With DFT-r2SCAN, we obtain for Pd₆BeIn₂ [P-62m] a net moment of 0.00 μB/formula unit.

Calculations on TlNiCl3 [P63/mmc] with r2SCAN+U+rVV10 yield a net moment of 0.00 μB/formula unit.

With DFT-r2SCAN, we obtain for Li₂SnS₃ [C2/c] a net moment of 0.00 μB/formula unit.

Calculations on XeTe2O2F10 [P21/c] with r2SCAN+rVV10 yield a net moment of 0.00 μB/formula unit.

Calculations on Rh₄Ni [R-3m] with DFT-PBEsol yield a net moment of 0.69 μB/formula unit.

Calculations on LiHf₂ZrRu₂Ir₃Al₂Si [Imm2] with DFT-r2SCAN yield a net moment of 0.00 μB/formula unit.

Calculations on Fe₂Pd₃Ni₃ [Pmmm] with PBEsol+SOC yield a net moment of 9.18 μB/formula unit.

Calculations on C₄H₁₆Fe₃N₄Se₄ [C2/c] with r2SCAN+rVV10 yield a net moment of 0.00 μB/formula unit.

With r2SCANh, we obtain for Mg₂Ti₃O₈ [P31c] a net moment of 0.00 μB/formula unit.

Calculations on Zr₂N [P4/mmm] with DFT-r2SCAN yield a net moment of 0.00 μB/formula unit.

With DFT-r2SCAN, we obtain for ThNbN₃ [R3c] a net moment of 0.00 μB/formula unit.

Calculations on TiV5W3Ag [Pmma] with DFT-r2SCAN yield a net moment of 0.00 μB/formula unit.

Calculations on AgGa₂AsSe₂ [I-4m2] with r2SCAN+rVV10 yield a net moment of 0.00 μB/formula unit.

With DFT-r2SCAN, we obtain for Al₁₅Sn₈MoO₃₂ [P1] a net moment of 3.00 μB/formula unit.

With r2SCAN+rVV10, we obtain for Bi2MoTe2 [Pmm2] a net moment of 0.00 μB/formula unit.

With r2SCAN+rVV10, we obtain for Ti₃Hg₂B₄ [P-3m1] a net moment of 0.00 μB/formula unit.